Be₂PdRh (space group Fm-3m), (331)-oriented surface by PBEsol → surface energy γ 2.73 J/m^2
Nb₂HfMgN₄ (space group P2/m) by r²SCAN → elastic constant C44 182 GPa, elastic constant C55 186 GPa, elastic constant C66 146 GPa, elastic constant C15 -64.8 GPa, elastic constant C25 53.6 GPa, elastic constant C35 3.3 GPa